First-principles data

Calculations on ScIr2 (P63/mmc) with DFT-r2SCAN (remark: metallic, and in good metals electrons carry most of the heat) yield a Pugh's ductility index (B/G) of 2.83, a compressional wave velocity of 4.94 km s⁻¹, a transverse wave speed c_T of 2.42 km s⁻¹, a mean acoustic wave velocity of 2.72 km s⁻¹, a Θ_D of 318 K and a minimal lattice thermal conductivity (k_min) of 0.84 W/(m K). With DFT-r2SCAN, we obtain for La₂Ru₂Zn (Immm, No. 71) a formation enthalpy of -0.27 eV per atom. With r²SCAN+rVV10, we obtain for GaScSe₅Sr₂ (Cmc2₁, No. 36) (T/K = 300) a median speed of the phonons responsible for heat conduction along the easiest heat-flow direction of 1.4 km s⁻¹ and a median τ of heat-carrying phonons along the κ_max direction of 6.9 ps. Calculations on ClInO₃Te (P2₁/c, No. 14) with r²SCAN+rVV10 yield an in-plane electron mass of 1.3 m₀, an electron effective mass m_n* (density of states) of 2.1 m₀, an effective density of states in the conduction band at 300 K of 7.5e+19 per cm³, an energy separation between the two lowest conduction bands of 0.00 eV, a hole effective mass of 4.6 m₀ and an in-plane hole mass of 3.4 m₀. With DFT-r2SCAN, we obtain for Hf₄N₈Sc₃ (C2/m, No. 12) a bulk modulus B of 221 GPa. Calculations on AlGaY₂ (Fm-3m, No. 225) with DFT-r2SCAN yield an unscreened Drude ħω_p of 4.01 eV, a lowest-energy plasmon of 13.59 eV, an onset of interband transitions of 0.45 eV, a localized surface plasmon resonance quality factor −ε_1/ε_2 at 633 nm of 0.09, an α_s (opaque sample) of 40 % and a T_vis of a 10 nm film of 16 %. Calculations on La3ScSb2 (Immm) with r²SCAN+rVV10 yield an unscreened Drude ħω_p of 2.48 eV, a smallest eigenvalue of the unscreened plasma frequency tensor of 1.83 eV, a lowest-energy plasmon of 13.27 eV, an α_s (opaque sample) of 54 %, a T_vis of a 10 nm film of 40 % and a spectral width of the indefinite-permittivity range of 0.00 eV. With r²SCAN+SOC, we obtain for La₄N₄OSr (I4/m, No. 87) (remark: The undoped crystal's own electrons and holes change the coefficient by 10 μV/K or more up to 10¹⁸ per cm³ at 600 K and up to 10¹⁹ at 900 K, and the second set's often at heavier doping and lower temperature too. Those values, of which some even have their sign reversed, hang on the gap, and on giving electrons and holes the same relaxation time. r2SCAN usually makes a gap too narrow. HSE06 gives these bands a gap of 1.31 eV) a Seebeck coefficient at zero doping and T = 600 K of -277 μV/K and a Seebeck coefficient at zero doping and T = 900 K of -218 μV/K.